Calculated properties

When CsKCd2Cl4Br2 (I4/mmm) is calculated with rev-vdW-DF2, the unit cell volume is 610.3 Å³ and the number of formula units Z is 2.
When VMo3Cu4Al4 (I4mm) is calculated with GGA-PBEsol, the unit cell volume is 328.7 Å³, the number of formula units Z is 2 and the volume per atom is 13.69 Å³.
When Co3Si (P63/mmc) is calculated with GFN1-xTB (tight binding), the unit cell volume (Z = 2) is 84.08 Å³.
When La2Rh3Ga (R-3m) is calculated with r²SCAN, the unit cell volume (hexagonal axes, Z = 3) is 343.1 Å³.
We ran GGA-PBE on PbSiGe2 (R3m) and found that its unit cell volume (hexagonal axes) is 326.7 Å³, its number of formula units Z is 3 and its volume per atom is 27.23 Å³.
When In4Al2B2SbAs7 (Amm2) is calculated with DFT-LDA, the unit cell volume is 723.8 Å³, the number of formula units Z is 2 and the volume per atom is 22.62 Å³.
When BaPd2GaSn (P4/nmm) is calculated with r²SCAN, the unit cell volume is 230.5 Å³ and the number of atoms in the cell is 10.
We ran SevenNet-0 (machine-learned potential) on Mo5RuAl2 (P-4m2) and found that its unit cell volume (Z = 1) is 122.2 Å³.
When Ag2SiS3 (Cmc21) is calculated with r²SCAN, the unit cell volume (24 atoms) is 511.4 Å³.
We ran DFT-LDA on B20 NiSi and found that its unit cell volume is 87.21 Å³, its number of formula units Z is 4 and its volume per atom is 10.90 Å³.
We ran HSE on TiTaIrRu5 (Pmm2) and found that its unit cell volume (Z = 1) is 112.7 Å³.
We ran PBEsol+D3(BJ) on LiSr2O6I (R-3) and found that its unit cell volume (hexagonal axes, Z = 3) is 358.1 Å³.
We ran PET-OMat-S (machine-learned potential) on Co4Ni3Cu (Pmmm) and found that its unit cell volume (Z = 1) is 87.68 Å³ and its volume per atom is 10.96 Å³.
We ran r²SCAN on Y3SbTe2 (Immm) and found that its unit cell volume (Z = 2) is 354.6 Å³ and its volume per atom is 29.55 Å³.
When CaAcAlHfO6 (Pc) is calculated with r²SCAN, the unit cell volume (20 atoms) is 244.4 Å³ and the volume per atom is 12.22 Å³.
We ran r²SCAN on Ca3Zn2P4 (C2/m) and found that its unit cell volume (Z = 2) is 365.5 Å³ and its volume per atom is 20.31 Å³.
We ran r²SCAN on Hf12IrPt3 (Fm-3) and found that its unit cell volume (Z = 4) is 1233 Å³.
We ran r²SCAN on CoRu4Ir4 (I4/mmm) and found that its unit cell volume (18 atoms) is 244.3 Å³ and its volume per atom is 13.57 Å³.
We ran r²SCAN+rVV10 on C6O3N6 (P63/m) and found that its unit cell volume is 379.2 Å³ and its number of atoms in the cell is 30.
When Zr2TiNbO (P4/mmm) is calculated with r²SCAN, the unit cell volume (5 atoms) is 83.90 Å³.
We ran MACE-MPA-0 (machine-learned potential) on Ge2SnSiO8 (P-1) and found that its unit cell volume (12 atoms) is 119.2 Å³.
We ran GGA-PBEsol on TiRhPtAu (I-4m2) and found that its unit cell volume (8 atoms) is 119.8 Å³.
When LuTiAl2O6 (P4/mmm) is calculated with PBEsol+U, the unit cell volume is 95.24 Å³, the number of atoms in the cell is 10 and the volume per atom is 9.524 Å³.
We ran GGA-PBEsol on Ga3AlN4 (P3m1) and found that its unit cell volume is 89.22 Å³, its number of formula units Z is 1 and its volume per atom is 11.15 Å³.